When W3MoTe2Se6 (P-6m2, No. 187) (for T = 300 K) is calculated with r2SCAN+rVV10, the 50% quantile of the κL-weighted phonon frequency distribution for a 100 nm grain size is 79 cm-1 and the 90% quantile of the κL-weighted phonon frequency distribution for a 100 nm grain size is 118 cm-1. We ran r²SCAN on LuBi2O4Br (P4/mmm, No. 123) (for T = 600 K) and found that its 50% quantile of the κL-weighted phonon frequency distribution for a 100 nm grain size is 66 cm-1 and its 90% quantile of the κL-weighted phonon frequency distribution for a 100 nm grain size is 335 cm-1. When SrCaZnSbP (Cmc21, No. 36) (for T = 600 K) is calculated with r2SCAN+rVV10, the 50% quantile of the κL-weighted phonon frequency distribution for a 100 nm grain size is 47 cm-1 and the 90% quantile of the κL-weighted phonon frequency distribution for a 100 nm grain size is 148 cm-1. When KCr3S5 (C2/m, No. 12) (for T = 300 K) is calculated with r²SCAN, the 50% quantile of the κL-weighted phonon frequency distribution for a 100 nm grain size is 106 cm-1 and the 90% quantile of the κL-weighted phonon frequency distribution for a 100 nm grain size is 196 cm-1.